First-principles data

SrSO4 (space group Cmcm) | r²SCAN | unit cell volume: 349.0 Å³ | number of formula units Z: 4
As$_2$Nb (space group I4/mmm) | DFT-LDA | unit cell volume: 96.62 Å³ | number of formula units Z: 2
GeHfS$_8$Zr$_2$ (space group P$\bar{4}$2m) | GGA-PBE | unit cell volume (Z = 1): 239.9 Å³ | volume per atom: 19.99 Å³
(NH4)2NaGaF6 (space group Fm-3m) | r²SCAN | unit cell volume: 607.0 Å³ | number of formula units Z: 4
GaGeLa$_2$ (space group Fm$\bar{3}$m) | HSE | unit cell volume (Z = 4): 426.9 Å³ | volume per atom: 26.68 Å³
SSeSn$_2$ (space group P4/mmm) | GGA-PBE | unit cell volume: 105.9 Å³ | number of formula units Z: 1 | volume per atom: 26.47 Å³
gamma-CuI (space group F-43m) | PBE+D3(BJ) | unit cell volume (8 atoms): 220.8 Å³ | volume per atom: 27.60 Å³
AgGaTe$_3$Zn (space group Cm) | r2SCAN+rVV10 | unit cell volume (12 atoms): 353.9 Å³ | volume per atom: 29.49 Å³